Computed values

| formula | method | separation work [J/m2] | shortest film–substrate distance [Å] | interface dipole Δ [eV] |
|---|---|---|---|---|
| orthorhombic CaTiO<sub>3</sub>(001)/cubic GaAs(110) interface | r²SCAN+rVV10 | 1.24 | 1.97 | -1.74 |